Computed values

NaCaB5O6(OH)6·5H2O (#2) by rVV10 -> isotropic shear modulus 20.0 GPa, isotropic Young's modulus 52.1 GPa, isotropic Poisson's ratio 0.303, elastic constant C11 84.7 GPa, elastic constant C12 22.8 GPa, elastic constant C13 25.0 GPa
Mg4RhGa3 (#25) by Meep, on r2SCAN -> contrast of the mask's dense lines 94.0 %, mask's difference in best focus between two pitches 18.7 nm
Be2Zn3Se3Te2 (Cm) by PET-OMAD-S+D3(BJ) (machine-learned potential) (remark: without LO-TO splitting) -> top optical phonon 532 cm-1
Ba4Fe2S4I5 (#87), absolute temperature 600 K by r2SCAN+rVV10 -> lattice thermal conductivity (a) 0.46 W/(m K), lattice thermal conductivity (b) 0.46 W/(m K), lattice thermal conductivity (c) 0.62 W/(m K)
KSmP2S6 (#4) by r2SCAN meta-GGA -> elastic constant (C44) 17.2 GPa, elastic constant (C55) 9.9 GPa, elastic constant (C66) 17.7 GPa, elastic constant (C15) 0.2 GPa, elastic constant (C25) 1.7 GPa, elastic constant (C35) 7.0 GPa
Sc6VO12 (#148) by r2SCAN meta-GGA -> hydrostatic bulk modulus 140 GPa
ZrNb3O6 (#148) by r2SCAN + spin-orbit coupling (remark: The undoped crystal's own electrons and holes change the coefficient by 10 μV/K or more up to 10¹⁸ per cm³ at 900 K, and the second set's often at heavier doping and lower temperature too. Those values hang on the gap, and on giving electrons and holes the same relaxation time. r2SCAN usually makes a gap too narrow. HSE06 gives these bands a gap of 1.93 eV) -> undoped conductivity over relaxation time (600 K) 8e-05 ×10¹⁸ per Ω m s, undoped conductivity over relaxation time (900 K) 0.0054 ×10¹⁸ per Ω m s
NbSnPtS6 (#146) by DFT-LDA (remark: doubtful: it includes the strain energy of another functional's geometry) -> energy of formation -0.62 eV/atom
Sr2TiSnO6 (#12) by r2SCAN meta-GGA -> electrons per atom (filled shells, Ti 3d) 2.0, band centre from the valence band top (filled shells, Ti 3d) -3.04 eV, electrons per atom (filled shells, Sn 5s) 0.6, band centre from the valence band top (filled shells, Sn 5s) -6.47 eV, electrons per atom (filled shells, Sn 5p) 0.9, band centre from the valence band top (filled shells, Sn 5p) -3.92 eV
Ge0.625Si0.375/Sn0.125Ge0.875 heterojunction, pseudomorphic on Si0.25Ge0.75(110) by HSE06 + spin-orbit coupling -> electron barrier from the first layer into the second -0.200 eV, hole barrier from the first layer into the second -0.619 eV, calculated first layer's gap 0.962 eV, calculated second layer's gap 0.142 eV
Au2TlP (#122) by r2SCAN+rVV10 -> mean electron mass 0.23 m_e
Mg5Pt4Sn (#123) by r2SCAN meta-GGA -> elastic constant (C11) 195 GPa, elastic constant (C12) 42.6 GPa, elastic constant (C13) 75.1 GPa, elastic constant (C33) 124 GPa, elastic constant (C44) 14.2 GPa, elastic constant (C66) 53.8 GPa
Sr3Te4O11 (#2), CB electrons by HSE06 + spin-orbit coupling -> Seebeck coefficient at 300 K (doping 1e+18 per cm³) -610 μV/K, Seebeck coefficient at 300 K (doping 1e+19 per cm³) -412 μV/K, Seebeck coefficient at 300 K (doping 1e+20 per cm³) -217 μV/K, Seebeck coefficient at 300 K (doping 1e+21 per cm³) -42 μV/K
PdAu6Sn (#38) by r2SCAN meta-GGA -> colour CIELAB (L*) 83, colour CIELAB (a*) 2, colour CIELAB (b*) 6, colour CIELAB (C*) 6
La6Pd2C (#14) by r2SCAN meta-GGA -> elastic constant (C44) 15.7 GPa, elastic constant (C55) 2.8 GPa, elastic constant (C66) 14.1 GPa, elastic constant (C15) -1.1 GPa, elastic constant (C25) 3.3 GPa, elastic constant (C35) 2.3 GPa
chromium monosilicide (#14) by r2SCAN meta-GGA -> density of states within about 0.2 eV of the Fermi level 0.629 states/eV per atom